Computed values

| formula | space group | functional | volume of the unit cell (hexagonal axes) [Å³] | number of formula units Z |
|---|---|---|---|---|
| KSc4Zr4Nb2C9F2 | R3m | r2SCAN+rVV10 | 848.8 | 3 |